According to HSE, orthorhombic Ge₂SiO₆ (Pbcn) has a unit-cell volume of 308.5 Å³ and a number of atoms in the cell of 36. According to PET-OMAD-S (machine-learned potential), Cd2Zn3O5 (R3m) has a volume of the conventional unit cell (hexagonal axes) of 401.7 Å³, a number of formula units Z of 3 and a volume per atom of 13.39 Å³.